We ran r2SCAN+rVV10 on Li3YBr6 (C2/c) and found that its distance to the next valence band is 0.00 eV.
We ran r2SCAN with HSE06 band edges on nitrogen incorporated on the oxygen sublattice in GeAs2O4 (P21/c) (site 4e at 0.17 0.23 0.81, in the growth that favours it most) and found that its formation energy with Fermi level at valence band top (charge +1) is 1.54 eV, its formation energy with Fermi level at valence band top (charge 0) is 2.02 eV and its formation energy with Fermi level at valence band top (charge -1) is 3.50 eV.
We ran WC on Y5CSe4 (I4/m) and found that its density of states within about 0.2 eV of the Fermi level is 0.450 states/eV per atom.
We ran r2SCAN+rVV10 on Tl4Dy3BiS8 (R-3m) (remark: 4f levels left out) and found that its energy above hull is 1 meV/atom, its density is 7.08 g/cm³ and its formation energy with spin-orbit coupling is -1.376 eV/atom.
When CsIn2VCl6 (P21/c) is calculated with r2SCAN+U+rVV10, the magnetic moment is 0.20 μB/atom.
We ran r2SCAN+rVV10 on C11H8O4 (P-1) and found that its bulk modulus is 13 GPa.
We ran r²SCAN on BaPdTeO6 (P312) and found that its elastic constant (C11) is 194 GPa, its elastic constant (C12) is 97.2 GPa, its elastic constant (C13) is 58.8 GPa, its elastic constant (C33) is 123 GPa, its elastic constant (C44) is 36.6 GPa and its elastic constant (C15) is -14.3 GPa.
We ran HSE06+D3 on SnSe (R-3m) and found that its magnetic moment is 0.00 μB/atom.
When ordered Cd0.8Zn0.2S (R3m) is calculated with r²SCAN, the largest longitudinal e is 0.29 C/m², the largest longitudinal d is 5.4 pC/N, the largest shear d is 9.7 pC/N, the size of hydrostatic d is 0.5 pC/N, the largest longitudinal g is 63.6 mV m/N and the largest thickness coupling k2 is 1.0 %.
When AgSn3Te4 (P2/c) is calculated with HSE06, the calculated band gap is 0.00 eV.
We ran GW (G₀W₀@r2SCAN) on ordered Sc0.125Al0.875N (Cm) and found that its calculated band gap is 5.97 eV.
When D019 Fe3Ga (-1.6% biaxial strain in the (10-10) plane) is calculated with r²SCAN, the calculated band gap is 0.00 eV.
We ran r²SCAN on the (111) surface of MnAl2Si (P42/mnm) (no spin) and found that its work function is 4.40 eV.
We ran r²SCAN on NbHfCN (I-4m2) and found that its density of states within about 0.2 eV of the Fermi level is 0.267 states/eV per atom.
We ran r²SCAN on IrPSe (Pca21) and found that its electron density of states mass is 0.63 m_e, its effective density of conduction states at 300 K is 1.3e+19 per cm³, its distance to the next conduction band is 0.72 eV, its hole mass is 0.77 m_e, its hole density of states mass is 1.6 m_e and its effective density of valence states at 300 K is 4.9e+19 per cm³.
We ran r²SCAN on LaAgIn (Imm2) and found that its mean Bader basin volume (La) is 24.6 Å³, its mean Bader basin volume (Ag) is 26.6 Å³ and its mean Bader basin volume (In) is 28.2 Å³.
When Y4Pd3Pt (P4/mmm) is calculated with N12-SX, the calculated band gap is 0.00 eV.
We ran r2SCAN+rVV10 with HSE06 band edges on tin (100)/hafnium germanate (112) (scheelite structure) and found that its electron barrier is 2.80 eV.
We ran r²SCAN on Rh2PdSb (P4/mmm) and found that its absorption of a small sphere in water (400 to 700 nm) is 9.8 μm²/μm³ and its absorption of a small sphere in water (700 to 1350 nm) is 2.3 μm²/μm³.
When SrPt2Cd4 (P42/mnm) is calculated with r²SCAN, the shear modulus is 23.9 GPa, the Young's modulus is 65.3 GPa, the Poisson ratio is 0.37, the density is 10 g/cm³, the hydrostatic bulk modulus is 79.4 GPa and the universal anisotropy index is 0.17.
When MgNiIn3 (P21/m) is calculated with r²SCAN, the quadrupole coupling size (Ni) is 3.54 MHz and the highest NQR line (Ni) is 1.82 MHz.
We ran r2SCAN+U on γ-CoV2O6 (P-1) and found that its mean on site force constant (Co) is 177 N/m, its mean on site force constant (V) is 623 N/m and its mean on site force constant (O) is 248 N/m.
When the rhombohedral scandium chloride (0001)/cubic gallium antimonide (110) interface is calculated with r2SCAN+rVV10, the work of separation is 0.155 J/m², the shortest distance across is 3.66 Å and the interface dipole is 0.00502 eV.
We ran r2SCAN+rVV10 with HSE06 band edges on cubic lead selenide (110) on tetragonal copper aluminum disulfide (110) and found that its valence offset (film less substrate) is 0.52 eV.